{"formula": "Ba2F2MnSe2", "sg": "P-4m2, No. 115", "xc": "DFT-r2SCAN", "field gradient Vzz (Ba) [×10²¹ V/m²]": -2.14, "field gradient's asymmetry (Ba)": 0.23, "quadrupole coupling size (Ba) [MHz]": 12.2, "highest NQR line (Ba) [MHz]": 6.17, "field gradient Vzz (Mn) [×10²¹ V/m²]": 1.19, "field gradient's asymmetry (Mn)": 0.00}
{"formula": "C6H16CdN2O11", "sg": "C2/c, No. 15", "xc": "r2SCAN+rVV10", "field gradient Vzz (N) [×10²¹ V/m²]": -6.63, "field gradient's asymmetry (N)": 0.41, "quadrupole coupling size (N) [MHz]": 3.28, "highest NQR line (N) [MHz]": 2.80, "field gradient Vzz (Cd) [×10²¹ V/m²]": 6.92, "field gradient's asymmetry (Cd)": 0.71}
{"formula": "CsOPS2", "sg": "Immm, No. 71", "xc": "r2SCAN+rVV10", "field gradient Vzz (Cs) [×10²¹ V/m²]": 0.95, "field gradient's asymmetry (Cs)": 0.91, "quadrupole coupling size (Cs) [MHz]": 0.079, "highest NQR line (Cs) [MHz]": 0.015, "field gradient Vzz (P) [×10²¹ V/m²]": -6.70, "field gradient's asymmetry (P)": 0.80}
{"formula": "LiCdZn2F8", "sg": "C2/m", "xc": "DFT-r2SCAN", "field gradient Vzz (Zn) [×10²¹ V/m²]": -1.95, "field gradient's asymmetry (Zn)": 0.17, "quadrupole coupling size (Zn) [MHz]": 5.76, "highest NQR line (Zn) [MHz]": 1.72}
{"formula": "CrNi14Zn", "sg": "P4/mmm, No. 123", "xc": "DFT-r2SCAN", "field gradient Vzz (Cr) [×10²¹ V/m²]": -0.36, "field gradient's asymmetry (Cr)": 0.00, "quadrupole coupling size (Cr) [MHz]": 1.30, "highest NQR line (Cr) [MHz]": 0.651, "field gradient Vzz (Zn) [×10²¹ V/m²]": 0.11, "field gradient's asymmetry (Zn)": 0.00}
{"formula": "Au2PdTa", "sg": "P2_1/m, No. 11", "xc": "DFT-r2SCAN", "field gradient Vzz (Pd) [×10²¹ V/m²]": -4.99, "field gradient's asymmetry (Pd)": 0.60}
{"formula": "PbBi2TeO8", "sg": "Cmmm", "xc": "DFT-r2SCAN", "field gradient Vzz (Pb) [×10²¹ V/m²]": -57.1, "field gradient's asymmetry (Pb)": 0.82, "field gradient Vzz (Bi) [×10²¹ V/m²]": -7.54, "field gradient's asymmetry (Bi)": 0.94, "quadrupole coupling size (Bi) [MHz]": 77.0, "highest NQR line (Bi) [MHz]": 11.9}
{"formula": "AuCuNbZn", "sg": "P4mm, No. 99", "xc": "DFT-r2SCAN", "field gradient Vzz (Nb) [×10²¹ V/m²]": 1.99, "field gradient's asymmetry (Nb)": 0.00, "quadrupole coupling size (Nb) [MHz]": 15.4, "highest NQR line (Nb) [MHz]": 2.56, "field gradient Vzz (Cu) [×10²¹ V/m²]": 0.32, "field gradient's asymmetry (Cu)": 0.00}
{"formula": "Ba6S14Zn6Zr", "sg": "I4/mcm, No. 140", "xc": "r2SCAN+rVV10", "field gradient Vzz (Zr) [×10²¹ V/m²]": -1.04, "field gradient's asymmetry (Zr)": 0.00, "quadrupole coupling size (Zr) [MHz]": 4.44, "highest NQR line (Zr) [MHz]": 1.33}
{"formula": "C2H9FeNO7P2", "sg": "P-1, No. 2", "xc": "r2SCAN+U+rVV10", "field gradient Vzz (N) [×10²¹ V/m²]": -0.43, "field gradient's asymmetry (N)": 0.90, "quadrupole coupling size (N) [MHz]": 0.213, "highest NQR line (N) [MHz]": 0.208, "field gradient Vzz (Fe) [×10²¹ V/m²]": 17.2, "field gradient's asymmetry (Fe)": 0.06}
{"formula": "Sc2CoGeSi", "sg": "C2/m", "xc": "DFT-r2SCAN", "field gradient Vzz (Co) [×10²¹ V/m²]": 4.35, "field gradient's asymmetry (Co)": 0.50, "quadrupole coupling size (Co) [MHz]": 44.2, "highest NQR line (Co) [MHz]": 9.22, "field gradient Vzz (Ge) [×10²¹ V/m²]": 9.82, "field gradient's asymmetry (Ge)": 0.19}
{"formula": "HoPt4In", "sg": "F-43m", "xc": "DFT-r2SCAN", "field gradient Vzz (Ho) [×10²¹ V/m²]": 0.00, "field gradient Vzz (In) [×10²¹ V/m²]": 0.00}
{"formula": "BaClCuO2", "sg": "Cmcm, No. 63", "xc": "DFT-r2SCAN", "field gradient Vzz (Cl) [×10²¹ V/m²]": 0.114, "field gradient's asymmetry (Cl)": 0.71, "quadrupole coupling size (Cl) [MHz]": 0.226, "highest NQR line (Cl) [MHz]": 0.122}
{"formula": "GeSc8Se3Te4", "sg": "R-3m, No. 166", "xc": "DFT-r2SCAN", "field gradient Vzz (Ge) [×10²¹ V/m²]": 0.65, "field gradient's asymmetry (Ge)": 0.00, "quadrupole coupling size (Ge) [MHz]": 3.10, "highest NQR line (Ge) [MHz]": 0.516, "field gradient Vzz (Se) [×10²¹ V/m²]": -1.59, "field gradient's asymmetry (Se)": 0.77}
{"formula": "Cu2AgAu4", "sg": "Pbam", "xc": "DFT-r2SCAN", "field gradient Vzz (Ag) [×10²¹ V/m²]": 4.70, "field gradient's asymmetry (Ag)": 0.42}
{"formula": "La3SSb2", "sg": "Immm, No. 71", "xc": "r2SCAN+rVV10", "field gradient Vzz (Sb) [×10²¹ V/m²]": -0.77, "field gradient's asymmetry (Sb)": 0.88, "quadrupole coupling size (Sb) [MHz]": 10.1, "highest NQR line (Sb) [MHz]": 2.72, "field gradient Vzz (S) [×10²¹ V/m²]": -1.12, "field gradient's asymmetry (S)": 0.58}
{"formula": "Fe4Zn5", "sg": "I4/mmm, No. 139", "xc": "DFT-r2SCAN", "field gradient Vzz (Fe) [×10²¹ V/m²]": -2.57, "field gradient's asymmetry (Fe)": 0.62}
{"formula": "GeInNi2", "sg": "P2_1/m, No. 11", "xc": "DFT-r2SCAN", "field gradient Vzz (Ni) [×10²¹ V/m²]": -3.03, "field gradient's asymmetry (Ni)": 0.62, "quadrupole coupling size (Ni) [MHz]": 11.9, "highest NQR line (Ni) [MHz]": 6.31, "field gradient Vzz (In) [×10²¹ V/m²]": 7.92, "field gradient's asymmetry (In)": 0.47}
{"formula": "CeCrN6P2", "sg": "C2/c, No. 15", "xc": "DFT-r2SCAN", "field gradient Vzz (Cr) [×10²¹ V/m²]": -2.48, "field gradient's asymmetry (Cr)": 0.70, "quadrupole coupling size (Cr) [MHz]": 8.99, "highest NQR line (Cr) [MHz]": 4.85, "field gradient Vzz (P) [×10²¹ V/m²]": -3.91, "field gradient's asymmetry (P)": 0.34}
{"formula": "Ge5Te4Se", "sg": "C2/m", "xc": "r2SCAN+rVV10", "field gradient Vzz (Se) [×10²¹ V/m²]": -2.83, "field gradient's asymmetry (Se)": 0.60}
{"formula": "AlBa3Bi3", "sg": "Cmce, No. 64", "xc": "r2SCAN+rVV10", "field gradient Vzz (Al) [×10²¹ V/m²]": -0.58, "field gradient's asymmetry (Al)": 0.47, "quadrupole coupling size (Al) [MHz]": 2.06, "highest NQR line (Al) [MHz]": 0.593}
{"formula": "TiNb7", "sg": "I4/mmm", "xc": "DFT-r2SCAN", "field gradient Vzz (Ti) [×10²¹ V/m²]": 0.17, "field gradient's asymmetry (Ti)": 0.00, "quadrupole coupling size (Ti) [MHz]": 1.00, "highest NQR line (Ti) [MHz]": 0.214}
{"formula": "B4BiH3O9", "sg": "P-1, No. 2", "xc": "r2SCAN+rVV10", "field gradient Vzz (Bi) [×10²¹ V/m²]": -45.2, "field gradient's asymmetry (Bi)": 0.32, "quadrupole coupling size (Bi) [MHz]": 461, "highest NQR line (Bi) [MHz]": 76.2}
{"formula": "BaGe2N2O2", "sg": "Pbcn, No. 60", "xc": "DFT-r2SCAN", "field gradient Vzz (Ba) [×10²¹ V/m²]": 9.10, "field gradient's asymmetry (Ba)": 0.64, "quadrupole coupling size (Ba) [MHz]": 51.9, "highest NQR line (Ba) [MHz]": 27.7, "field gradient Vzz (Ge) [×10²¹ V/m²]": -5.28, "field gradient's asymmetry (Ge)": 0.36}